MgCu4Sn [F-43m] was studied in r2SCAN, where its unit-cell volume (24 atoms) equals 341.5 Å³. BaSrO₄ [Cmmm, no. 65] was studied in SevenNet-l3i5+D3(BJ) (machine-learned potential), where its unit-cell volume (12 atoms) equals 186.6 Å³ and its volume per atom equals 15.55 Å³.